formula; space group; system; theory; remark; result
Zn2MoO4(TeO3); P21; -; HSE06; -; "lattice constant a 5.167 Å; lattice constant b 8.627 Å; lattice constant c 7.324 Å; cell angle β 100.72 degrees"
Ag2AlAsSe4; I-4; -; r²SCAN+rVV10; has imaginary modes; "most imaginary phonon frequency -33 cm-1; highest phonon frequency 362 cm-1; highest longitudinal phonon frequency at gamma 352 cm-1"
La2GaSi2; Immm; -; r2SCAN; -; "mean Bader basin volume (La) 23.6 Å³; mean Bader basin volume (Ga) 23.3 Å³; mean Bader basin volume (Si) 24.1 Å³"
Ti2V3P5; R-3m; -; r²SCAN+rVV10; -; formation energy -1.07 eV per atom
FeCm3O6; Cmc21; -; r²SCAN+U shifted to the HSE06 gap; -; "onset of direct absorption at 1 per μm 3.72 eV; calculated onset above band gap 0.02 eV; onset of direct absorption at 10 per μm 4.01 eV; direct absorption at 589 nm 0.00 per μm; efficiency of an ideal solar cell 0.5 μm thick by direct absorption 0.5 %"
GdVO4; P4/nbm; -; HSE06; -; lowest optical phonon at the zone centre (negative if imaginary) 103.0 cm⁻¹
In8N5P3; Pm; neutral indium vacancy (site 2 of 8), 32-atom cell; r2SCAN; doubtful: a label or description may not fit the structure that was computed; "mean outward shift of the defect site's first shell of neighbours -0.028 Å; largest shift of a host atom 3.161 Å"
FeCo2Ge4; C2/m; +2.4% biaxial strain in the (001) plane, other dimensions held; PBEsol+DMFT; -; "largest lasting moment of a d shell in the paramagnet 0.405 μB; largest instantaneous moment of a d shell 1.696 μB; mass enhancement of the quasiparticles 1.624"
AlV2Se4; Fd-3m; -; r2SCAN; -; field gradient's asymmetry (Se) 0.11
Sr2RhZn; R3m; -; r²SCAN+rVV10; -; "shear modulus 10.7 GPa; Young's modulus 28.4 GPa; Poisson ratio 0.33; density 4.48 g/cm³; hydrostatic bulk modulus 24.4 GPa; universal anisotropy index 2.7"
CsBr2; I4/mmm; -; HSE06; -; volume 48.5 Å³ per atom
TiMoB; Cmcm; (111) surface; r2SCAN; -; surface energy 2.89 J/m²
Sc2VRh5B2; P4/mbm; neutral rhodium vacancy (4-fold site), 40-atom cell; r2SCAN; -; "mean outward shift of the defect site's first shell of neighbours -0.086 Å; largest shift of a host atom 0.097 Å"
Sr3Ni4Zn4; I-43m; -; r2SCAN; -; "unscreened plasma energy of free electrons 3.20 eV; lowest plasmon 11.14 eV; plasmonic quality −ε1/ε2 at 633 nm 0.56; sunlight absorbed by an opaque piece 39 %; daylight through a 10 nm film 38 %; mean interband ε2 from 800 to 2500 nm 34"
BaUTiO6; P21/c; -; r²SCAN+SOC; -; "valence spin splitting 0.00 meV; valence spin splitting coefficient α 0.00 eV Å; conduction spin splitting 0.00 meV; conduction spin splitting coefficient α 0.00 eV Å"
Rb2Mg(CO3)2; R-3m; -; r2SCAN; -; volume 13.1 Å³ per atom
Sr2RhSbO6; P21/c; antimony-site silicon; r²SCAN with HSE06 band edges; -; "transition level above valence band (0/-1) 0.12 eV; transition level below conduction band (0/-1) 1.91 eV"
LaThRu2As2O2; P4mm; (103) surface; r2SCAN; -; surface energy 1.38 J/m²
K3AsS3 (potassium thioarsenite); P213; -; r²SCAN+rVV10; -; "bulk over shear modulus 1.94; longitudinal sound speed 3.74 km/s; transverse sound speed 2.07 km/s; mean sound speed 2.30 km/s; Debye temperature 224 K; minimum lattice thermal conductivity 0.47 W/(m K)"
Ba2LaCoO6; Fm-3m; -; MACE-MPA-0 (machine-learned potential); -; "shear modulus (Hill average) 23.88 GPa; Young's modulus (Hill average) 66.64 GPa; Poisson's ratio (Hill average) 0.395; longitudinal speed of sound in a polycrystal 4.688 km/s; transverse speed of sound in a polycrystal 1.950 km/s; elastic Debye temperature 266.1 K"
ZnSi2O5; Cccm; (010) slab; r2SCAN; -; surface ionization energy 7.42 eV
Li2Ba7Cd2P12O40; P-1; -; vdW-DF-cx; -; electron effective mass 0.82 electron masses
Co5Si; P4/mmm; -; r2SCAN; -; "wavelength (dip in reflectance) 440 nm; reflectance (dip in reflectance) 52 %"
V14WCr; Cmmm; -; r2SCAN; -; calculated band gap 0.00 eV
ZnIrSbO6; P42nm; at 600 K; r2SCAN; -; "frequency below which heat is carried (50%) 77 cm-1; frequency below which heat is carried (90%) 180 cm-1"
NaHgSb; P63mc; -; r²SCAN+rVV10; -; volume 25.6 Å³ per atom
Mg5Al2Sn; I4/mcm; -; r2SCAN; -; "shear modulus 9.7 GPa; Young's modulus 27.1 GPa; Poisson ratio 0.40; density 2.78 g/cm³; hydrostatic bulk modulus 44.0 GPa; universal anisotropy index 1.0"
Sr3NiRh2O9; P-3m1; -; r²SCAN+U; -; "nearest neighbours (Rh–O) 1.91 Å; nearest neighbours (Ni–O) 2.01 Å; nearest neighbours (Sr–O) 2.74 Å"
Sr2Au2Sb; Immm; -; r²SCAN+rVV10; -; calculated band gap with spin-orbit coupling 0.00 eV
Ca2Rh5Si4; Fmmm; -; r2SCAN; -; "reflectance (450 nm) 47 %; reflectance (550 nm) 51 %; reflectance (633 nm) 54 %; reflectance (650 nm) 54 %"
Gd2Ru2O7 (gadolinium ruthenate); Fd-3m; -; r2SCAN; -; "shear modulus 91.9 GPa; Young's modulus 240 GPa; Poisson ratio 0.31; density 7.79 g/cm³; hydrostatic bulk modulus 206 GPa; universal anisotropy index 0.00"
Sc5Bi4Se; I4/mmm; -; the Boltzmann equation for a metal (r²SCAN, scaled by Ziman's formula, with PBEsol's spin-orbit correction); -; phonon-limited resistivity at 77 K by Ziman's formula 15.96 μΩ cm